GeSiC2 (R3m)
functional: GFN1-xTB (tight binding)
unit cell volume (hexagonal axes): 146.5 Å³
number of formula units Z: 3
volume per atom: 12.21 Å³

KCN (Pmmn, No. 59)
functional: optB88-vdW
unit cell volume (Z = 2): 131.9 Å³

KLiNb2O6 (R32, No. 155)
functional: PBE
unit cell volume (hexagonal axes): 372.2 Å³
number of formula units Z: 3

simple cubic Ge (Pm-3m, No. 221)
functional: PBEsol
unit cell volume (1 atom): 18.96 Å³

ThAu2Si2 (I4/mmm, No. 139)
functional: r2SCAN
unit cell volume: 191.5 Å³
number of formula units Z: 2

CuGaC4N4 (P-43m, No. 215)
functional: r2SCAN
unit cell volume (10 atoms): 196.2 Å³

Ba3MnRu2O9 (P-3m1, No. 164)
functional: r2SCAN+U
unit cell volume: 201.6 Å³
number of atoms in the cell: 15
volume per atom: 13.44 Å³

SrOsIrSi2 (I-4m2, No. 119)
functional: r2SCAN
unit cell volume: 180.6 Å³
number of formula units Z: 2

HfZr3Ti3Ga (P3m1, No. 156)
functional: r2SCAN
unit cell volume: 317.0 Å³
number of atoms in the cell: 16

C14H9I (Pnma)
functional: r2SCAN+D3(BJ)
unit cell volume: 1064 Å³
number of atoms in the cell: 96

Ni3Sn8 (P4/mmm, No. 123)
functional: r2SCAN
unit cell volume (Z = 1): 239.1 Å³
volume per atom: 21.74 Å³

Ni2Cu7 (P-31m, No. 162)
functional: EAM (force field)
unit cell volume: 104.7 Å³
number of formula units Z: 1
volume per atom: 11.63 Å³

KGe2TaO7 (P-31c, No. 163)
functional: r2SCAN
unit cell volume: 352.4 Å³
number of atoms in the cell: 22

GaAl2P3 (Immm, No. 71)
functional: HSE03
unit cell volume (Z = 2): 195.7 Å³
volume per atom: 16.31 Å³

SbSe2 (C2/m, No. 12)
functional: r2SCAN+rVV10
unit cell volume: 658.6 Å³
number of atoms in the cell: 24

Li3NpO4 (I4/mmm, No. 139)
functional: r2SCAN
unit cell volume (16 atoms): 166.1 Å³

half-Heusler ZrCoAs
functional: LDA
unit cell volume: 187.3 Å³
number of atoms in the cell: 12
volume per atom: 15.61 Å³

Nb3Hf2Ta3C8 (P2/m, No. 10)
functional: PBEsol
unit cell volume: 179.9 Å³
number of formula units Z: 1
volume per atom: 11.24 Å³

BaAgC2 (P4/mmm)
functional: PBEsol
unit cell volume (Z = 1): 73.98 Å³

Y2AlSi2 (Immm, No. 71)
functional: OFR2
unit cell volume: 200.4 Å³
number of formula units Z: 2
volume per atom: 20.04 Å³

Na2AuCoO4 (Amm2, No. 38)
functional: r2SCAN+rVV10
remark: not the ground state
unit cell volume (Z = 2): 214.8 Å³

KSnP (P63mc, No. 186)
functional: r2SCAN+rVV10
unit cell volume (6 atoms): 174.1 Å³
volume per atom: 29.02 Å³

Ga2SeS (R3m, No. 160)
functional: r2SCAN+D3(BJ)
unit cell volume (hexagonal axes): 276.4 Å³
number of formula units Z: 3

InSnS3 (P-31m, No. 162)
functional: r2SCAN+rVV10
unit cell volume: 245.6 Å³
number of atoms in the cell: 10

ordered Hf0.5Ti0.5O2 (C2/m, No. 12)
functional: r2SCAN+rVV10
unit cell volume (24 atoms): 304.6 Å³
volume per atom: 12.69 Å³

CsLaIr4Ge4 (P4/nmm)
functional: PBEsol
unit cell volume: 425.4 Å³
number of formula units Z: 2
volume per atom: 21.27 Å³

GeSi2 (P-3m1, No. 164)
functional: PET-OMat-S (machine-learned potential)
unit cell volume: 128.3 Å³
number of atoms in the cell: 6

WSnS4 (C2/m, No. 12)
functional: rev-vdW-DF2
unit cell volume: 502.7 Å³
number of atoms in the cell: 24

In2O3 (P6/mmm)
functional: PET-OMat-S+D3(BJ) (machine-learned potential)
unit cell volume (5 atoms): 83.05 Å³

Al2SnTe4 (R-3m)
functional: PBEsol
unit cell volume (hexagonal axes): 683.5 Å³
number of formula units Z: 3

Co2Sn3 (C2/c, No. 15)
functional: r2SCAN
unit cell volume (20 atoms): 379.6 Å³

Hf4Zr3N (P6322, No. 182)
functional: r2SCAN
unit cell volume (Z = 6): 978.2 Å³